DFT results

compound  space group  theory  remark  result
GeTcO$_{4}$  Cmmm  HSE06  -  unit cell volume 121.6 Å³; number of atoms in the cell 12; volume per atom 10.13 Å³
MoReS4  P-3m1  r²SCAN+D3(BJ)  -  unit cell volume (12 atoms) 213.2 Å³
FeV$_{2}$O$_{6}$  C2/c  r²SCANh  -  unit cell volume 985.7 Å³; number of atoms in the cell 72
lithium cyanamide  I4/mmm  r²SCAN+D4  -  unit cell volume 115.6 Å³; number of formula units Z 2
SrLu2S4  Fd-3m  PBEsol  -  unit cell volume (Z = 8) 1479 Å³
CaTiN$_{2}$  Pmmn  LDA  -  unit cell volume (8 atoms) 101.4 Å³
BaEu4Cd  P4/mmm  HISS  doubtful: it relaxed to a cell whose proportions differ from the given one's by over 8%  unit cell volume (6 atoms) 288.7 Å³; volume per atom 48.12 Å³
NaCl-type strontium selenide  -  PBE+D3(BJ)  -  unit cell volume (Z = 4) 239.1 Å³; volume per atom 29.88 Å³
MnFe8Pd2Ni  Pmm2  PBEsol  doubtful  unit cell volume 139.3 Å³; number of atoms in the cell 12
vanadium pentoxide  Cc  r²SCAN+U  -  unit cell volume 376.6 Å³; number of formula units Z 4
Ge4SeTe3  C2/m  PBEsol  -  unit cell volume 392.2 Å³; number of formula units Z 2; volume per atom 24.51 Å³
CaCuTe$_{2}$  P4/mmm  TPSS  -  unit cell volume 108.6 Å³; number of atoms in the cell 4